With r2SCAN, we obtain for YHfP2 [R-3m] a perceptual lightness L* of 63, a colour parameter a* of 0.00, a b* value of -8 and a CIE 1976 a,b chroma of 8.
With r²SCAN+rVV10 shifted to the HSE06 gap, we obtain for CsRb2MgCl5 [Immm] a direct absorption edge (α = 1 μm⁻¹) of 6.29 eV, a calculated onset–gap separation (E_onset − E_gap) of 0.20 eV, a direct absorption edge (α = 10 μm⁻¹) of 7.10 eV, a direct-transition absorption coefficient α(589 nm) of 0.00 per μm and a maximum theoretical PV efficiency for a 0.5-micrometer-thick absorber (direct absorption only) of 0.0 %.